{"formula": "Pd2In with Au substituted for 8 of the 16 Pd atoms and Zn for 4 of the 8 In atoms", "xc": "DFT-r2SCAN", "relative formation volume ΔVf/V_elements [%]": -6.68, "formation energy [eV/atom]": -0.397, "energy relative to competing phases [eV/atom]": -0.00061}